r²SCAN gives KCuSc2S4 in Cmcm a unit cell volume of 646.7 Å³ and a number of formula units Z of 4.

r2SCAN+U gives CaNiScO4 in P2/c, #13 a unit cell volume of 176.7 Å³ and a number of atoms in the cell of 14.

PET-OMat-S (machine-learned potential) gives α-titanium a unit cell volume (2 atoms) of 34.66 Å³.

r2SCAN+SOC gives α-lanthanum sulfide a unit cell volume of 505.4 Å³ and a number of atoms in the cell of 20.